{"compound": "Y3HgTe2 (yttrium mercury telluride)", "space_group": "Immm, No. 71", "method": "r²SCAN+rVV10", "unit cell volume (Z = 2) [Å³]": 343.8}
{"compound": "RbV4Cl11 (rubidium vanadium chloride)", "space_group": "Pmma, No. 51", "method": "r²SCAN+U+rVV10", "conventional cell volume [Å³]": 749.8, "number of formula units Z": 2}
{"compound": "C7H5Br2NO2", "space_group": "P-1", "method": "HSE06+D3", "unit cell volume (Z = 2) [Å³]": 428.9}
{"compound": "Mg2Ni", "space_group": "I4/mcm", "method": "MACE-MPA-0 (machine-learned potential)", "unit cell volume (Z = 4) [Å³]": 208.2}
{"compound": "Cs2NaLiTeSe", "space_group": "I212121, No. 24", "method": "BEEF-vdW", "volume of the unit cell [Å³]": 879.7, "number of formula units Z": 4, "volume per atom [Å³]": 36.65}
{"compound": "Pd2Au", "space_group": "C2/c", "method": "PET-OMAD-S (machine-learned potential)", "volume of the conventional unit cell [Å³]": 184.3, "number of atoms in the cell": 12}
{"compound": "intermetallic Ba2Sr2Cu13", "space_group": "R-3m, No. 166", "method": "DFT (PBE)", "conventional cell volume (hexagonal axes) [Å³]": 1144, "number of formula units Z": 3, "volume per atom [Å³]": 22.44}
{"compound": "POBrCl4", "space_group": "Cm", "method": "optB86b-vdW", "unit cell volume (14 atoms) [Å³]": 405.9}
{"compound": "intermetallic V5Mo3", "space_group": "P4/mmm, No. 123", "method": "hybrid DFT (HSE06)", "unit cell volume [Å³]": 110.4, "number of formula units Z": 1, "volume per atom [Å³]": 13.80}
{"compound": "CuO2 (copper oxide)", "space_group": "Pa-3, No. 205", "method": "r²SCAN+U", "volume of the unit cell (Z = 4) [Å³]": 108.0}
{"compound": "ScInGa2O6", "space_group": "P-3m1", "method": "DFT (PBE)", "unit cell volume (10 atoms) [Å³]": 117.7}
{"compound": "MgCdSe2 (magnesium cadmium selenide)", "space_group": "P-4m2, No. 115", "method": "hybrid DFT (HSE06)", "volume of the conventional unit cell [Å³]": 110.4, "number of atoms in the cell": 4, "volume per atom [Å³]": 27.60}
{"compound": "intermetallic Nb5W4Mo", "space_group": "P4/mmm, No. 123", "method": "SevenNet-0 (machine-learned potential)", "conventional cell volume [Å³]": 170.5, "number of atoms in the cell": 10, "volume per atom [Å³]": 17.05}
{"compound": "KC2N3", "space_group": "P-62m, No. 189", "method": "r²SCAN+rVV10", "unit cell volume (18 atoms) [Å³]": 230.9}
{"compound": "MgCoNi2C", "space_group": "P4/mmm", "method": "PET-OMat-S (machine-learned potential)", "unit-cell volume [Å³]": 54.62, "number of formula units Z": 1}
{"compound": "PdNiSi2 (palladium nickel silicide)", "space_group": "P4mm, No. 99", "method": "SevenNet-l3i5 (machine-learned potential)", "remark": "doubtful: it relaxed to a cell whose proportions differ from the given one's by over 8%", "unit cell volume (4 atoms) [Å³]": 51.46, "volume per atom [Å³]": 12.87}